DFT results

With r2SCAN+rVV10, we obtain for BaLaCu2Sb2 (space group #164) a density of states at the Fermi level of 0.50 per eV per atom.

Calculations on Ni4RhAl5 (space group #123) with r2SCAN yield a density of states at the Fermi level of 0.37 per eV per atom.

With r2SCAN, we obtain for Ca3Rh2Zn9 (space group #71) a density of states at the Fermi level of 0.44 per eV per atom.

With r2SCAN, we obtain for Sr2Pd3InAs4 (space group P-4m2) a density of states at the Fermi level of 0.44 per eV per atom.